First-principles data

| formula | symmetry | functional | calculated density [g/cm³] | ΔE vs. competing phases [meV atom⁻¹] | cohesive energy Ec [eV/atom] |
|---|---|---|---|---|---|
| HfW2O6 | P42/mnm, tetragonal | r2SCAN meta-GGA | 10.19 | 171 | 6.87 |